Simulation summary

DFT (r2SCAN) run on tetragonal BiAuMg2 (P4/mmm) finished: elastic constant C11 = 94.8 GPa, elastic constant C12 = 54.1 GPa, elastic constant C13 = 47.7 GPa, elastic constant C33 = 67.8 GPa, elastic constant C44 = 5.7 GPa, elastic constant C66 = 23.0 GPa